DFT results

GdGa3O6 (space group C2/m) was studied in GGA-PBEsol, where its unit cell volume (Z = 2) equals 249.6 Å³. Within GGA-PBEsol, Zr3HfO8 (space group P-4m2) is found to have a unit cell volume (12 atoms) of 132.2 Å³. Ca3Cr2Si3O12 (space group Ia-3d) was studied in HSE06+D3, where its unit cell volume (160 atoms) equals 1688 Å³ and its volume per atom equals 10.55 Å³. Within r2SCAN+rVV10, C18H30Ag6N4O18S2 (space group #2) is found to have a unit cell volume (Z = 1) of 741.8 Å³. chalcopyrite LiGaTe2 was studied in PBE+D3, where its unit cell volume (Z = 4) equals 462.7 Å³ and its volume per atom equals 28.92 Å³. Within PBE+D3, In (space group #194) is found to have a unit cell volume (2 atoms) of 53.59 Å³. Within r²SCAN, In4AlAs3Sb2 (space group Cm) is found to have a unit cell volume of 598.6 Å³, a number of atoms in the cell of 20 and a volume per atom of 29.93 Å³. Within WC, CdZn3Se4 (space group #8) is found to have a unit cell volume of 388.7 Å³ and a number of formula units Z of 2. Within MACE-MPA-0 (machine-learned potential), Li2BaNb2O7 (space group #139) is found to have a unit cell volume (24 atoms) of 305.5 Å³. Within optB88-vdW, CaCd (space group #166) is found to have a unit cell volume (hexagonal axes, Z = 3) of 169.0 Å³. Ag was studied in GGA-PBEsol, where its unit cell volume equals 66.66 Å³, its number of atoms in the cell equals 4 and its volume per atom equals 16.66 Å³. Within r2SCAN+rVV10, (ClOF2)(AsF6) (space group Pna21) is found to have a unit cell volume (44 atoms) of 582.1 Å³. Within SevenNet-0 (machine-learned potential), PbSnHgSe3 (space group Imm2) is found to have a unit cell volume of 328.9 Å³, a number of atoms in the cell of 12 and a volume per atom of 27.41 Å³. Within PET-OMAD-S (machine-learned potential), SnSi7 (space group P-43m) is found to have a unit cell volume (8 atoms) of 172.5 Å³. CaPbO3 (space group #12) was studied in r2SCAN+rVV10, where its unit cell volume (Z = 4) equals 302.2 Å³ and its volume per atom equals 15.11 Å³. Within MACE-MPA-0 (machine-learned potential), LuCoGa5 (space group #123) is found to have a unit cell volume (Z = 1) of 118.4 Å³. Within PET-OMat-S (machine-learned potential), In2Ga3Al2N7 (space group #160) is found to have a unit cell volume (hexagonal axes, Z = 3) of 529.7 Å³. Within MACE-MPA-0 (machine-learned potential), TiCoSi (space group P-62m) is found to have a unit cell volume (Z = 3) of 116.4 Å³ and a volume per atom of 12.94 Å³. Hf4PtCu (space group #123) was studied in GGA-PBEsol, where its unit cell volume (Z = 1) equals 111.2 Å³. HfTaC2 (space group #166) was studied in PET-OMAD-S (machine-learned potential), where its unit cell volume (hexagonal axes) equals 138.0 Å³ and its number of atoms in the cell equals 12. Within PET-OMat-S (machine-learned potential), B19 WIr (space group Pmma) is found to have a unit cell volume (Z = 2) of 60.75 Å³. C5H5AgClN3O3 (space group #18) was studied in r2SCAN+rVV10, where its unit cell volume (Z = 4) equals 819.4 Å³. Within BEEF-vdW, Sr3CaLi2 (space group #123) is found to have a unit cell volume of 251.3 Å³ and a number of atoms in the cell of 6. BaNiSn (space group #198) was studied in GGA-PBEsol, where its unit cell volume (12 atoms) equals 321.9 Å³. Hf3Ta3Bi2 (space group R32) was studied in r²SCAN, where its unit cell volume (hexagonal axes, 24 atoms) equals 497.8 Å³ and its volume per atom equals 20.74 Å³. Within r2SCAN-L, Cs2LiInCl6 (space group #164) is found to have a unit cell volume of 282.4 Å³ and a number of atoms in the cell of 10. LaYFe2CSi2 (space group #8) was studied in PET-OMat-S (machine-learned potential), where its unit cell volume equals 231.0 Å³ and its number of formula units Z equals 2. Within r²SCAN, ZrTiMo2N2 (space group #6) is found to have a unit cell volume of 77.36 Å³, a number of formula units Z of 1 and a volume per atom of 12.89 Å³. Within r²SCAN, LaRuGe3 (space group #107) is found to have a unit cell volume (10 atoms) of 199.5 Å³. β-FeSO4 was studied in PBE+U, where its unit cell volume (24 atoms) equals 297.8 Å³. MnFeSb (space group #129) was studied in r2SCAN+rVV10, where its unit cell volume equals 103.6 Å³ and its number of atoms in the cell equals 6. Within r²SCAN, NiPd9Zn2 (space group #123) is found to have a unit cell volume (12 atoms) of 172.1 Å³.